First-principles data

NiPd3S4 (P42/m); DFT (r2SCAN); phonon entropy Sph(50 K): 16.0 J/(mol K); phonon entropy Sph(100 K): 58.4 J/(mol K); phonon entropy Sph(200 K): 142.4 J/(mol K); phonon entropy Sph(298 K): 208.0 J/(mol K); phonon entropy Sph(600 K): 338.4 J/(mol K); phonon entropy Sph(1000 K): 437.6 J/(mol K)
groatite (NaCaMn2(HPO4)2(PO4)); r2SCAN+U; phonon entropy Sph(50 K): 21 J/(mol K); phonon entropy Sph(100 K): 86 J/(mol K); phonon entropy Sph(200 K): 227 J/(mol K); phonon entropy Sph(298 K): 346 J/(mol K); phonon entropy Sph(600 K): 617 J/(mol K); phonon entropy Sph(1000 K): 853 J/(mol K)